When Er$_2$Mg$_2$Ru in I4/mmm, tetragonal is calculated with r2SCAN, the energy above hull is 0.0 meV/atom, the states at Fermi level is 0.46 per eV per atom, the unenhanced Sommerfeld coefficient is 5.40 mJ/(mol K²) and the density is 6.97 g/cm³.

We ran r2SCAN on SrZn$_5$ in P6/mmm, hexagonal and found that its vibrational entropy (50 K) is 30.6 J/(mol K), its vibrational entropy (100 K) is 94.2 J/(mol K), its vibrational entropy (200 K) is 183.6 J/(mol K), its vibrational entropy (298 K) is 240.6 J/(mol K), its vibrational entropy (600 K) is 343.8 J/(mol K) and its vibrational entropy (1000 K) is 419.4 J/(mol K).

We ran r2SCAN, harmonic, at constant volume on MgAl$_2$O$_4$ spinel in Fd-3m, cubic and found that its harmonic heat capacity at 298 K by r2SCAN is 114.8 J/(mol K). As measured, it has a heat capacity of 116 J/(mol K) (spinel, 288 to 319 K).

We ran PET-MAD corrected by r2SCAN+rVV10, by thermodynamic integration on Ti5ZnSb2 in I4/mcm and found that its melting point by a potential corrected by DFT is 1820 K, its heat of fusion by a potential corrected by DFT is 236.8 kJ/mol and its change of volume on melting by a potential corrected by DFT is 6.6 %.

When Ce$_2$InGe$_2$ in P4/mbm, tetragonal is calculated with r2SCAN, the energy above hull is 0.0 meV/atom, the cohesive energy is 4.41 eV/atom, the states at Fermi level is 0.56 per eV per atom, the unenhanced Sommerfeld coefficient is 6.60 mJ/(mol K²) and the density is 7.15 g/cm³.

We ran r2SCAN+rVV10 on a-SiO$_2$-CaO (molar ratio 72:28) (remark: a learned potential made the glass) and found that its vibrational entropy at 300 K is 1.91 k_B per atom and its zero-point energy is 94.2 meV/atom.

When the (11-20) surface plane of Nb$_2$V$_2$CN$_3$ in P3m1, trigonal (4.3 Å film) is calculated with PBEsol+DMFT, the electronic heat capacity coefficient γ is 18.608 mJ/(mol K²).

We ran r2SCAN on Zr3Ti2Al4 in C2/m and found that its energy above hull is 98 meV/atom, its cohesive energy is 4.91 eV/atom, its states at Fermi level is 0.52 per eV per atom, its unenhanced Sommerfeld coefficient is 10.98 mJ/(mol K²) and its density is 4.69 g/cm³.

When Rb3Cu2Br2Cl5 in I4/mmm is calculated with r2SCAN+U+rVV10, the energy above hull is 32 meV/atom, the states at Fermi level is 0.15 per eV per atom, the unenhanced Sommerfeld coefficient is 4.2 mJ/(mol K²) and the density is 3.83 g/cm³.

We ran r2SCAN on Sc$_5$Ga$_3$ in P6$_3$/mcm, hexagonal and found that its energy above hull is 19 meV/atom, its cohesive energy is 4.17 eV/atom, its states at Fermi level is 1.06 per eV per atom, its unenhanced Sommerfeld coefficient is 19.92 mJ/(mol K²) and its density is 4.29 g/cm³.

We ran r2SCAN on Ag3Sc2GeSe6 in C2/m and found that its energy above hull is 79 meV/atom, its cohesive energy is 3.85 eV/atom, its states at Fermi level is 0.21 per eV per atom, its unenhanced Sommerfeld coefficient is 6.0 mJ/(mol K²) and its density is 6.12 g/cm³.

We ran PBEsol+DMFT on Ti$_4$Mo$_3$ in Cm, monoclinic (-1% biaxial strain in the (010) plane) and found that its electronic heat capacity coefficient γ is 23.261 mJ/(mol K²).

When TaNiZn in P-62m, hexagonal is calculated with r2SCAN, the energy above hull is 49 meV/atom, the cohesive energy is 4.89 eV/atom, the states at Fermi level is 0.45 per eV per atom, the unenhanced Sommerfeld coefficient is 3.18 mJ/(mol K²), the density is 12.34 g/cm³ and the formation energy with spin-orbit coupling is -0.191 eV/atom.

When Zn(OH)2 in P212121 is calculated with r2SCAN, the vibrational entropy (50 K) is 7.0 J/(mol K), the vibrational entropy (100 K) is 22.0 J/(mol K), the vibrational entropy (200 K) is 50.0 J/(mol K), the vibrational entropy (298 K) is 74.5 J/(mol K), the vibrational entropy (600 K) is 131.0 J/(mol K) and the vibrational entropy (1000 K) is 181.5 J/(mol K). Experiment gives Zn(OH)2 (P212121) a standard entropy of 81.2 J/(mol K) (single crystal, 298 K).

When Sm2Zn17 in R-3m is calculated with r2SCAN, the energy above hull is 0.0 meV/atom, the states at Fermi level is 0.20 per eV per atom, the unenhanced Sommerfeld coefficient is 9.1 mJ/(mol K²) and the density is 7.88 g/cm³.

When IrRhGe$_2$ in Pmc2$_1$, orthorhombic (1 + 1 superlattice) is calculated with PBEsol+DMFT, the electronic heat capacity coefficient γ is 4.976 mJ/(mol K²).

When Cs$_2$ZnCl$_4$ in Pnma, orthorhombic is calculated with r2SCAN+rVV10, the vibrational entropy (50 K) is 72.8 J/(mol K), the vibrational entropy (100 K) is 152.6 J/(mol K), the vibrational entropy (200 K) is 255.5 J/(mol K), the vibrational entropy (298 K) is 320.6 J/(mol K), the vibrational entropy (600 K) is 440.3 J/(mol K) and the vibrational entropy (1000 K) is 528.5 J/(mol K).

We ran first-order quasi-harmonic phonons in HSE06 (with r2SCAN's k-mesh correction) on Y$_2$HfO$_5$ in Cmcm, orthorhombic and found that its mean linear thermal expansion at 300 K by HSE06 is 4.5 10⁻⁶/K, its mean linear thermal expansion from 300 to 1000 K by HSE06 is 5.6 10⁻⁶/K, its mean Grüneisen parameter at 300 K by HSE06 is 0.96, its thermal pressure coefficient at 300 K by HSE06 is 2.03 MPa/K, its Reuss bulk modulus at 300 K by HSE06 is 149.8 GPa and its heat capacity at constant pressure at 300 K by HSE06 is 158.4 J/(mol K).

We ran r2SCAN on Nb$_3$InC in Cmcm, orthorhombic and found that its energy above hull is 57 meV/atom, its cohesive energy is 6.23 eV/atom, its states at Fermi level is 0.52 per eV per atom, its unenhanced Sommerfeld coefficient is 6.10 mJ/(mol K²) and its density is 8.23 g/cm³.

When LaNi$_2$Sn$_2$ in P4/nmm, tetragonal is calculated with r2SCAN, the energy above hull is 0.0 meV/atom, the cohesive energy is 4.53 eV/atom, the states at Fermi level is 0.63 per eV per atom, the unenhanced Sommerfeld coefficient is 7.45 mJ/(mol K²), the density is 8.07 g/cm³ and the formation energy with spin-orbit coupling is -0.575 eV/atom.

When V8MoRu2 in C2/m is calculated with r2SCAN, the energy above hull is 0.0 meV/atom, the cohesive energy is 5.34 eV/atom, the states at Fermi level is 0.59 per eV per atom, the unenhanced Sommerfeld coefficient is 15.3 mJ/(mol K²) and the density is 7.96 g/cm³.

We ran r2SCAN on HfZrNiSi₂ in C2/m and found that its energy above hull is 6 meV/atom, its cohesive energy is 6.14 eV/atom, its states at Fermi level is 0.60 per eV per atom, its unenhanced Sommerfeld coefficient is 7.00 mJ/(mol K²), its density is 8.12 g/cm³ and its formation energy with spin-orbit coupling is -0.933 eV/atom.

When Sr3In11 in Immm is calculated with r2SCAN, the energy above hull is 7 meV/atom, the cohesive energy is 2.69 eV/atom, the states at Fermi level is 0.38 per eV per atom, the unenhanced Sommerfeld coefficient is 12.6 mJ/(mol K²) and the density is 6.36 g/cm³.

When Y$_2$TiIr$_4$Si$_3$ in P-4m2, tetragonal is calculated with r2SCAN, the energy above hull is 0.0 meV/atom, the cohesive energy is 6.68 eV/atom, the states at Fermi level is 0.45 per eV per atom, the unenhanced Sommerfeld coefficient is 10.5 mJ/(mol K²), the density is 10.52 g/cm³ and the formation energy with spin-orbit coupling is -1.129 eV/atom.